Simulation summary

Task: estimate the r2SCAN+rVV10 result for the (11-20) surface of CdGa4Sb4Se (R3m) (ending in CdGa4Sb4Se over CdGa4Sb4Se).
Answer: outward displacement of the outermost Cd atoms relative to the slab centre -0.52 Å, outward displacement of the outermost Sb atoms relative to the slab centre 0.29 Å, outward displacement of the outermost Ga atoms relative to the slab centre -0.50 Å and outward displacement of the outermost Se atoms relative to the slab centre 0.12 Å